Computed values

r2SCAN+rVV10 run on Ag2SbCl8 (C2/m) finished: total DOS at the Fermi energy calculated with SOC = 0.15 per eV per atom